DFT results

crystal & symmetry & system & theory & result \\
\hline
ZnGa2SiSb4 & I-42m & - & r2SCAN+rVV10 & ρ$_{calc}$ 5.38 g/cm^3; E$_{hull}$ (compound itself excluded from the hull) 21 meV atom⁻¹; E$_{coh}$ 3.07 eV per atom \\
Ni$_{x}$Zn$_{1-x}$TiO$_{3}$ (x = 0.125) & R$\bar{3}$ & disordered solid solution & r2SCAN+U & ρ$_{calc}$ 5.17 g/cm^3; excess volume relative to Vegard's law 0.0 % \\
ordered Hf$_{0.75}$Ti$_{0.25}$ & P6$_{3}$/mmc & - & r²SCAN & ρ$_{calc}$ 11.47 g/cm^3; E$_{hull}$ (compound itself excluded from the hull) 32 meV atom⁻¹; E$_{coh}$ 5.92 eV per atom; electronic DOS g(E$_{F}$) 0.71 per eV per atom \\
Ir$_{5}$V$_{4}$W & P4/mmm & - & r²SCAN & ρ$_{calc}$ 16.04 g/cm^3; average nearest-neighbor distance ⟨d$_{NN}$⟩ 2.672 Å; cell parameter a 2.748 Å; unit cell dimension c 18.48 Å; ⟨d$_{NN}$⟩ (W site, 12-fold coordination) 2.752 Å \\
BeSi2O5 & P2/c & - & r²SCAN & ρ$_{calc}$ 2.60 g/cm^3; E$_{coh}$ 6.40 eV per atom \\
HgNa$_{2}$S$_{2}$SnTe$_{2}$ & Fmm2 & - & r²SCAN & ρ$_{calc}$ 4.386 g/cm^3; average nearest-neighbor distance ⟨d$_{NN}$⟩ 2.613 Å; cell parameter a 8.392 Å; length of lattice vector b 9.001 Å; unit cell dimension c 13.72 Å; ⟨d$_{NN}$⟩ (Na site, 4-fold coordination) 2.896 Å \\
Hf$_{2}$SSe$_{5}$W & Cm & - & r2SCAN+D3(BJ) & ρ$_{calc}$ 7.852 g/cm^3; average nearest-neighbor distance ⟨d$_{NN}$⟩ 2.560 Å; cell parameter a 13.81 Å; length of lattice vector b 3.572 Å; unit cell dimension c 8.730 Å; conventional unit cell angle β 108.1 deg \\
copper phosphate & P$\bar{1}$ & - & r2SCAN+rVV10 & ρ$_{calc}$ 4.54 g/cm^3; E$_{hull}$ (compound itself excluded from the hull) -17 meV atom⁻¹; E$_{coh}$ 4.96 eV per atom \\